r2SCAN gives orthorhombic CuVS₃ [No. 62] a formation energy per atom of -0.73 eV per atom.
r2SCAN+rVV10 gives monoclinic WTe₃ [No. 14] an avg. Bader vol. (W) of 16.7 Å^3 and an avg. Bader vol. (Te) of 31.5 Å^3.
DD-r2SCANH gives Al2SeS [Cm] a calculated band gap of 2.70 eV.
r2SCAN+rVV10 predicts that monoclinic Co₅PdTe₁₂ [No. 12] has an atomic volume of 23.4 Å³ per atom.